DFT results

When Ba1 P4 Te2 (No. 62) (T = 600 K) is calculated with r²SCAN+rVV10, the cubic anharmonic force as a percentage of the harmonic force at classical thermal displacements is 24, the four-phonon percentage of the total scattering rate of heat-carrying phonons is 20 and the off-diagonal contribution to lattice thermal conductivity in percent is 15. We ran r²SCAN+U on double perovskite Ca2FeSbO6 (T = 300 K) and found that its cubic anharmonic force as a percentage of the harmonic force at classical thermal displacements is 14, its four-phonon percentage of the total scattering rate of heat-carrying phonons is 9 and its off-diagonal contribution to lattice thermal conductivity in percent is 9.